DFT results

Q: What does r2SCAN meta-GGA give for BaDy$_{2}$PdO$_{5}$ in P4/mbm?
A: The splitting of the top two valence bands is 0.00 eV.

Task: estimate the r2SCAN + spin-orbit coupling result for holes in USb2O6 in C2/m (remark: The undoped crystal's own electrons and holes change the coefficient by 10 μV/K or more up to 10¹⁸ per cm³ at 900 K, and the second set's often at heavier doping and lower temperature too. Those values hang on the gap, and on giving electrons and holes the same relaxation time. r2SCAN usually makes a gap too narrow. HSE06 gives these bands a gap of 2.43 eV).
Answer: thermoelectric power at 300 K and a carrier density of 1e+18 cm⁻³ 502 μV K⁻¹, thermoelectric power at 300 K and a carrier density of 1e+19 cm⁻³ 306 μV K⁻¹, thermoelectric power at 300 K and a carrier density of 1e+20 cm⁻³ 131 μV K⁻¹ and thermoelectric power at 300 K and a carrier density of 1e+21 cm⁻³ 36 μV K⁻¹